{"formula": "LuKO₂", "sg": "R3̄m", "case": "(112̄0) slab, 8.4 Å film", "xc": "r2SCAN+D3(BJ)-ATM", "E_surf [J m⁻²]": 1.47}
{"formula": "Al₃GaN₂P₂", "sg": "P3m1", "case": "(112̄0) slab, 5.2 Å film", "xc": "hybrid DFT (HSE06)", "remark": "doubtful: it includes the strain energy of another functional's geometry", "E_surf [J m⁻²]": 0.77}